Simulation summary

## bilayer with Mg(OH)2 on top of In2Se3-oct
r²SCAN+rVV10 with HSE06 band edges results
remark: unreliable, as it has next to no gap; this method failed a lab check: barrier for holes
valence band step from Mg(OH)2 to In2Se3-oct: -0.132 eV